First-principles data

Calculations on rhombohedral silver antimony ditelluride with PET-OMAD-S (machine-learned potential) yield a volume of the unit cell (hexagonal axes) of 323.7 Å³ and a number of atoms in the cell of 12.
With PET-OMat-S (machine-learned potential), we obtain for rhombohedral Zr5SiN8 [R-3m] a volume of the unit cell (hexagonal axes, 42 atoms) of 540.1 Å³ and a volume per atom of 12.86 Å³.
Calculations on orthorhombic indium aluminum arsenide InAl2As3 [Imm2] with DFT-HSE06 yield a volume of the unit cell (Z = 2) of 294.2 Å³.
With r2SCAN-L, we obtain for C15 NbCo2 [Fd-3m] a volume of the unit cell (Z = 8) of 300.4 Å³.